Computed values

trigonal CoO5Zn4 (space group P3m1, #156) / r2SCAN+U / energy above the convex hull 2 meV/atom / crystal density 5.61 g/cm³
NaScS2 (space group R-3m) / r²SCAN / energy above the convex hull 0.0 meV/atom / cohesive energy 4.77 eV/atom / crystal density 2.73 g/cm³
triclinic CrO8P2Sr (space group P-1, #2) / r2SCAN+U / energy above the convex hull 113 meV/atom / crystal density 3.61 g/cm³
monoclinic ordered Cs0.5K1.5CuAs (space group Pm, #6) / r2SCAN+rVV10 / energy above the convex hull 16 meV/atom / cohesive energy 2.67 eV/atom / crystal density 3.80 g/cm³
tetragonal HoRbSe4 (space group P4/nbm, #125) / r2SCAN+rVV10 (remark: 4f levels left out) / energy above the convex hull 0.0 meV/atom / crystal density 5.72 g/cm³
α-B4LaO12Sc3 / r²SCAN / energy above the convex hull 0.0 meV/atom / cohesive energy 7.04 eV/atom / crystal density 3.80 g/cm³ [experimental value: density = 3.8 g/cm³ (monoclinic, single crystal, undoped)]
Rb2NpI5Cl (space group I4mm) / r2SCAN+rVV10 / energy above the convex hull 27 meV/atom / cohesive energy 3.25 eV/atom / crystal density 4.68 g/cm³
tetragonal Br2F11K (space group I4/mcm, #140) / r²SCAN / energy above the convex hull 11 meV/atom / cohesive energy 2.25 eV/atom / crystal density 2.75 g/cm³
orthorhombic AcAl3CaO7 (space group Cmm2, #35) / r²SCAN / energy above the convex hull 1 meV/atom / cohesive energy 6.46 eV/atom / crystal density 4.73 g/cm³ / formation energy with SOC -3.437 eV/atom
rhombohedral AgBa2BrO2 (space group R-3m, #166) / r2SCAN+rVV10 / energy above the convex hull 27 meV/atom / cohesive energy 4.64 eV/atom / crystal density 5.14 g/cm³
trigonal Li2N2Zr (space group P-3m1, #164) / r²SCAN / energy above the convex hull 0.0 meV/atom / cohesive energy 5.00 eV/atom / crystal density 4.37 g/cm³
rhombohedral CdFeO12P3Ti (space group R3c, #161) / r2SCAN+U / energy above the convex hull 0.0 meV/atom / crystal density 3.65 g/cm³
C16H8O10Sc2 (space group I4122) / r2SCAN+rVV10 / energy above the convex hull 170 meV/atom / cohesive energy 5.89 eV/atom / crystal density 1.02 g/cm³
triclinic C10H28N32O8 (space group P-1, #2) / r2SCAN+rVV10 / energy above the convex hull 296 meV/atom / cohesive energy 4.24 eV/atom / crystal density 1.81 g/cm³
Sr2YPaP4 (space group P2/m) / r2SCAN+rVV10 / energy above the convex hull 8 meV/atom / cohesive energy 5.21 eV/atom / crystal density 5.01 g/cm³ / formation energy with SOC -1.555 eV/atom
triclinic P5Re2 (space group P-1, #2) / r²SCAN / energy above the convex hull 0.0 meV/atom / cohesive energy 5.02 eV/atom / crystal density 7.98 g/cm³ / formation energy with SOC -0.417 eV/atom